Q: What does DFT (LDA) give for trigonal Al2InN6Y3 (P3m1, No. 156)?
A: The cell volume V is 176.0 Å³ and the number of formula units Z is 1.

Task: estimate the DFT (PBE) result for trigonal La4Mn (P-3m1, No. 164).
Answer: cell volume V 165.0 Å³ and number of atoms in the cell 5

Q: What does DFT (PBEsol) give for rhombohedral Lu2STe (R-3m, No. 166)?
A: The cell volume V (hexagonal axes) is 268.0 Å³ and the number of formula units Z is 3.

Q: What does PET-MAD-S 1.6 (machine-learned potential) give for orthorhombic Au3Mg4 (Fmmm, No. 69)?
A: The cell volume V (28 atoms) is 517.1 Å³ and the volume per atom is 18.47 Å³.